intermetallic YCoOs (001) [Imma, No. 74], slab: large
functional: DFT-r2SCAN
ΔE_ads(H2O) at the r²SCAN level: -1.12 eV
ΔE_ads(NH3) at the r²SCAN level: -1.13 eV
ΔEad(H2O) − ΔEad(NH3) from DFT with r²SCAN: 0.012 eV

hcp Mg
functional: DFT-PBE
remark: the same as without the splitting, since it has no polar mode
maximum phonon frequency at Γ with the non-analytical term correction: 248 cm-1

RuBa2O2Se2 [C2/m, No. 12]
functional: DFT-HSE06
computed smallest valence-to-conduction band separation at the same k-point: 2.01 eV

intermetallic Y3Ag2Ga [P-3m1, No. 164]
functional: DFT-r2SCAN
remark: metallic, and in good metals electrons carry most of the heat
K/G: 2.42
vl: 4.14 km s⁻¹
shear wave velocity: 2.14 km s⁻¹
average sound velocity: 2.39 km s⁻¹
Debye temperature: 249 K
κL,min: 0.57 W m-1 K-1

RbPaAs2O6 [R-3]
functional: DFT-r2SCAN
minimum As–O interatomic distance: 1.76 angstrom
minimum Pa–O interatomic distance: 2.18 angstrom
minimum Rb–O interatomic distance: 3.11 angstrom

Ca5MgGa4 [P4/mmm]
functional: DFT-r2SCAN
mean atoms-in-molecules (AIM) charge on Ca: 1.28 e
mean atoms-in-molecules (AIM) charge on Mg: -0.80 e
mean atoms-in-molecules (AIM) charge on Ga: -1.40 e

SnIrS [P21/c], (010) surface, ending in Sn over S, from the bulk band edges
functional: DFT-HSE06
surface electron affinity χ: 4.38 eV

strontium bismuth molybdenum oxide (SrBi2Mo4O16) [C2/c, No. 15]
functional: r2SCAN+rVV10
V/N: 13.6 Å^3/atom

HgZnO2 [Pna21]
functional: DFT-r2SCAN
energy above the convex hull: 87 meV per atom
cohesive energy Ec: 2.84 eV per atom
density: 7.80 g/cm^3
DFT+SOC formation energy: -0.936 eV per atom

Ge(TeO3)2 [P21/c], C on O's site, site 4e at 0.29 0.15 0.99
functional: r2SCAN with HSE06 band edges
ε(4+/2+) − Ev: 1.72 eV
Ec − ε(4+/2+): 3.66 eV
ε(2+/1+) − Ev: 2.78 eV
Ec − ε(2+/1+): 2.60 eV
ε(1-/2-) − Ev: 3.25 eV
Ec − ε(1-/2-): 2.13 eV

Ba3SrZn2W2O12 [R3m]
functional: DFT-r2SCAN
CBM effective mass: 1.70 m_0

NaSc6HfTa2C6Cl6 [C2/m], (001) surface
functional: DFT-r2SCAN
surface energy σ: 0.28 J m⁻²

barium zinc antimonide (Ba3Zn2Sb4) [C2/m, No. 12]
functional: r2SCAN+rVV10
bulk elastic modulus: 38 GPa

La2Y3Sn4 [P21/c]
functional: DFT-r2SCAN
Sn 5s orbital occupancy per atom: 1.4
occupied Sn 5s band center relative to the Fermi level: -7.13 eV
Sn 5p orbital occupancy per atom: 3.1
occupied Sn 5p band center relative to the Fermi level: -1.80 eV

lutetium chromium aluminum oxide (Lu2CrAlO6) [P4/mmm, No. 123]
functional: r2SCAN+rVV10
remark: not the ground state
computed band gap: 1.35 eV

Ag3AsS4 [Pmn2_1, No. 31]
functional: DFT-r2SCAN
remark: without LO-TO splitting
ω_max(Γ): 384 cm-1

cesium tantalum oxide (Cs3TaO4) [Pmmn, No. 59], ISPIN = 1
functional: DFT-r2SCAN
V/N: 25.3 Å^3/atom

scandium zirconium antimonide (Sc3ZrSb2) [P-4m2, No. 115]
functional: DFT (LDA)
V/N: 21.7 Å^3/atom

double perovskite CaBa2TeO6, H interstitial, at the chemical potential limit most favorable to the defect
functional: r2SCAN with HSE06 band edges
defect formation enthalpy with the Fermi energy at midgap: 1.33 eV

Ir2CeB2C [I4/mmm, No. 139]
functional: DFT-r2SCAN
N_5d(EF) of Ce in states/(eV·Ce atom): 0.25
N_4f(EF) of Ce in states/(eV·Ce atom): 0.92
N_5d(EF) of Ir in states/(eV·Ir atom): 0.24
N_2p(EF) of B in states/(eV·B atom): 0.046
N_2p(EF) of C in states/(eV·C atom): 0.046

ZnCuAgSiSe4 [I-4, No. 82], -0.5% (100) biaxial strain
functional: DFT-r2SCAN
lowest q = 0 optical phonon frequency ν_opt (minus sign if imaginary): 46.74 cm-1

Zn2Mg2STe3 [Pm, No. 6]
functional: DFT-r2SCAN
directionally averaged hole effective mass (harmonic mean): 0.370 m_0

Ni2CoThY3KC9 [Pc, No. 7]
functional: DFT-r2SCAN
magnetic moment per atom: 0.00 μ_B/atom

2H-MoS2, P-for-S substitution next to a Cl-for-S substitution
functional: DFT-HSE06
Eb (> 0 is attractive) for Fermi energy at the valence band edge: 0.50 eV
Eb (> 0 is attractive) for Fermi energy at mid-gap: 0.50 eV
Eb (> 0 is attractive) for Fermi energy at the conduction band edge: 0.01 eV
Eb (> 0 is attractive) for neutral pair from neutral constituents: 1.39 eV

hafnium zirconium tin carbide (Hf3ZrSn2C2) [P3m1, No. 156]
functional: DFT-r2SCAN
optical absorption per unit volume of a small spherical particle in water between 400 and 700 nm: 13 μm²/μm³
optical absorption per unit volume of a small spherical particle in water between 700 and 1350 nm: 6.8 μm²/μm³

Nb2Mo [I4/mmm], (001) surface
functional: DFT-r2SCAN
surface energy σ: 2.67 J m⁻²

barium cobalt ruthenium arsenide (BaCoRuAs2) [I-4m2, No. 119]
functional: DFT-r2SCAN
ΔHf: -0.71 eV per atom

intermetallic GdGa6 [P4/nbm, No. 125]
functional: DFT-r2SCAN
particle elongation (Gibbs–Wulff construction): 1.26
equilibrium morphology flatness: 1
surface energy weighted by Wulff facet area fractions: 0.826 J m⁻²
energy of formation for a particle 5 nanometres in size: -0.218 eV per atom
equilibrium morphology sphericity: 0.93

manganese cobalt arsenide (Mn3Co4As) [I4/mmm, No. 139]
functional: DFT-r2SCAN
stiffness coefficient c11: 368 GPa
stiffness coefficient c12: 94.0 GPa
stiffness coefficient c13: 153 GPa
stiffness coefficient c33: 302 GPa
stiffness coefficient c44: 143 GPa
stiffness coefficient c66: 77.8 GPa

intermetallic Hf6NbRh5 [Immm, No. 71]
functional: DFT-r2SCAN
CIELAB lightness L*: 78
a* value: 2
CIELAB yellow-blue coordinate b*: 6
C* (CIELAB color): 6

intermetallic CsNa2Bi [P-3m1, No. 164]
functional: r2SCAN+rVV10 shifted to the HSE06 gap
computed E_onset − Eg: 0.19 eV
direct-transition absorption onset at α = 10 × 10⁴ cm⁻¹: 1.68 eV
coefficient of direct absorption for 589 nm light: 19 per μm
theoretical maximum power conversion efficiency of a 0.5 μm thick solar cell from direct absorption: 11.5 %

magnesium beryllium hydride (MgBeH4) [I4_1/a, No. 88]
functional: DFT-r2SCAN
remark: the crystal is unstable
reaction energy for H2 evolution: -0.02 eV per molecule